DFT results

PBE run on AsCuNiSb in #156 finished: volume of the conventional unit cell = 70.12 Å³, number of atoms in the cell = 4, volume per atom = 17.53 Å³
r2SCAN run on scandium bismuth phosphide (Sc7BiP5) in #63 finished: volume of the conventional unit cell = 1066 Å³, number of atoms in the cell = 52